Simulation summary

PBEsol predicts that Hf2NbGe (space group P4/mmm) (remark: doubtful) has a Drude plasma energy (along c) of 3.712 eV and a resistivity times mean free path, ρλ (along c) of 16.21 10⁻¹⁶ Ω m².

r2SCAN gives HfZr4Cu (space group P4/mmm) (remark: doubtful) a Drude plasma energy (along c) of 3.091 eV.

r2SCAN predicts that BaScPd2Ga2 (space group P-3m1) (remark: doubtful) has a Drude plasma energy (along c) of 2.263 eV.